r2SCAN shifted to the HSE06 gap gives Au₇P₁₀I (space group P-62m) a n⊥c (λ = 589 nm) of 4.48 and a refractive index nc at 589 nm of 3.71.
MS0 predicts that Re₃TiS₄Te₄ (space group R3m) (remark: doubtful: it includes the strain energy of another functional's geometry) has a formation energy per atom of -0.5 eV per atom.
vdW-DF3-opt1 gives Zr₄CN₃ (space group Cmmm) (remark: doubtful: it includes the strain energy of another functional's geometry) a formation energy per atom of -1.8 eV per atom.
HSE predicts that a magnesium-for-indium substitution in C₃H₃InO₆ (space group P6₃) (remark: further charges may be stable) has an ε(−1/0) − Ev of 0.92 eV and an Ec − ε(−1/0) of 5.88 eV.
r²SCAN gives Zr₂Ni₂Rh (space group P4/mbm) a reflectance (λ = 450 nm) of 52 %, a reflectance (λ = 550 nm) of 51 %, a reflectance (λ = 633 nm) of 56 % and a reflectance (λ = 650 nm) of 57 %.
r2SCAN+rVV10 predicts that Sr2ScInSe5 (space group Cmc21) has a B/G of 1.77, a compressional wave velocity of 3.94 km s⁻¹, a transverse acoustic velocity of 2.24 km s⁻¹, a vm of 2.49 km s⁻¹, a θ_Debye of 248 K and a minimum lattice contribution to the thermal conductivity of 0.53 W m-1 K-1.
r2SCAN+rVV10 predicts that Li₂NpBr₆ (space group P-31m) has an average electron effective mass of 16.00 m0.
HSE predicts that a titanium self-interstitial in CuTiPSe₅ (space group P-1) has an ε(+2/+3) − Ev of 0.13 eV and an Ec − ε(+2/+3) of 0.81 eV.